Simulation summary

Li4SSe in P4/mmm by DFT (r2SCAN) => volume of the conventional unit cell 98.95 Å³, number of formula units Z 1
Sr6Bi2Mg2Te5 in R-3m by r2SCAN+rVV10 => volume of the conventional unit cell (hexagonal axes, 45 atoms) 1589 Å³
HfNbC2 in P-6m2 by MACE-MPA-0 (machine-learned potential) => unit cell volume 54.57 Å³, number of atoms in the cell 4
HfZrPd2Cu2Ga2 in P-4m2 by DFT (r2SCAN) => unit-cell volume 124.5 Å³, number of formula units Z 1, volume per atom 15.56 Å³
alpha-pentatantalum trisilicide by DFT (r2SCAN) => unit cell volume 506.3 Å³, number of atoms in the cell 32, volume per atom 15.82 Å³
ZrCuAl in Imma by MACE-MPA-0 (machine-learned potential) => unit-cell volume (Z = 4) 195.4 Å³
MnGaB in I4/mmm by DFT (r2SCAN) => unit cell volume (Z = 4) 139.7 Å³, volume per atom 11.64 Å³
Ag2GeS3 in Cmc21 by DFT (r2SCAN) => unit cell volume 536.6 Å³, number of formula units Z 4, volume per atom 22.36 Å³